Computed values

## ordered In0.5Ga0.5Se (space group No. 160), freestanding sheet, 2 ML
DFT-LDA results
cleavage energy: 0.2 J/m²

## IrAsI (space group No. 156), freestanding sheet, 4 ML
PBE+D3(BJ) results
cleavage energy: 0.8 J/m²

## rhombohedral Sb2Se3 (space group No. 166), freestanding sheet, 2 ML
r²SCAN+D3(BJ) results
cleavage energy: 0.3 J/m²

## ε-GaSe, freestanding sheet, 4 ML
PBE+D3(BJ) results
cleavage energy: 0.3 J/m²

## 1T-HfS2, freestanding sheet, 3 ML
rev-vdW-DF2 results
cleavage energy: 0.4 J/m²

## 3R-MoSe2 (space group R3m), sheet, 2 layers
optB88-vdW results
cleavage energy: 0.4 J/m²

## MnS2 (space group P-1), sheet, 1 layer
r²SCAN+D3(BJ) results
cleavage energy: 0.4 J/m²

## AsSbSeTe2 (space group No. 160), freestanding sheet, 1L
PBE+D3(BJ) results
cleavage energy: 0.5 J/m²

## WSSe (space group R3m), sheet, 3 layers
CHGNet 0.3.0+D3(BJ) (machine-learned potential) results
cleavage energy: 0.6 J/m²

## HfSSe (space group No. 12), freestanding sheet, 1L
PET-OMAD-S+D3(BJ) (machine-learned potential) results
cleavage energy: 0.7 J/m²

## BN (space group No. 187), freestanding sheet, 1L
DFT-LDA results
cleavage energy: 0.2 J/m²

## HfTe5 (space group No. 63), freestanding sheet, 2 ML
MACE-MPA-0+D3(BJ) (machine-learned potential) results
cleavage energy: 0.4 J/m²

## ZrPtP2F2 (space group No. 6), freestanding sheet, 1L
PBE+D3(BJ) results
cleavage energy: 0.3 J/m²

## InGaS2 (space group P63mc), sheet, 2 layers
SevenNet-0+D3(BJ) (machine-learned potential) results
cleavage energy: 0.3 J/m²

## ordered InTe0.5Se0.5 (space group No. 160), freestanding sheet, 2 ML
r²SCAN+D3(BJ) results
cleavage energy: 0.3 J/m²

## ZrSSe (space group P-3m1), sheet, 4 layers
rev-vdW-DF2 results
cleavage energy: 0.4 J/m²

## skippenite (Bi2Se2Te) (space group No. 166), freestanding sheet, 3 ML
PET-OMat-S+D3(BJ) (machine-learned potential) results
cleavage energy: 0.3 J/m²

## 1T-SnSe2 (space group No. 164), freestanding sheet, 5 ML
PBE+D3(BJ) results
cleavage energy: 0.4 J/m²

## NbSSe (space group No. 186), freestanding sheet, 1L
PBE+D3(BJ) results
cleavage energy: 0.6 J/m²

## C (space group R-3m), sheet, 1 layer
rev-vdW-DF2 results
cleavage energy: 0.3 J/m²

## ordered SnS1.5Se0.5 (space group No. 8), freestanding sheet, 3 ML
r²SCAN+D3(BJ)-ATM results
cleavage energy: 0.2 J/m²

## SnSSe (space group Cm), sheet, 2 layers
PET-OMat-S+D3(BJ) (machine-learned potential) results
cleavage energy: 0.4 J/m²

## CaAsTe3 (space group No. 148), freestanding sheet, 3 ML
r²SCAN+D4 results
cleavage energy: 0.2 J/m²

## ordered PtS0.5Se1.5 (space group No. 12), freestanding sheet, 2 ML
PBE+D3(BJ) results
cleavage energy: 0.7 J/m²

## BiSbTe3 (space group No. 8), freestanding sheet, 1L
SevenNet-0+D3(BJ) (machine-learned potential) results
cleavage energy: 0.4 J/m²

## AsSbSe2Te (space group No. 160), freestanding sheet, 3 ML
PBE+D3(BJ) results
cleavage energy: 0.5 J/m²

## CdSiS3 (space group P3m1), sheet, 2 layers
PBE+D3(BJ) results
cleavage energy: 0.4 J/m²

## Sb2Se2Te (space group No. 160), freestanding sheet, 2 ML
PET-OMAD-S+D3(BJ) (machine-learned potential) results
cleavage energy: 0.7 J/m²

## 2H-WTe2 (space group No. 194), freestanding sheet, 2 ML
r²SCAN+rVV10 results
cleavage energy: 0.4 J/m²

## MnBi2Te4 (space group No. 166), freestanding sheet, 1L
vdW-DF-cx results
cleavage energy: 0.3 J/m²

## ordered Sn0.5Ge0.5Se (space group No. 26), freestanding sheet, 3 ML
rev-vdW-DF2 results
cleavage energy: 0.5 J/m²

## SnSb2Te4 (space group No. 166), freestanding sheet, 2 ML
rVV10 results
cleavage energy: 0.4 J/m²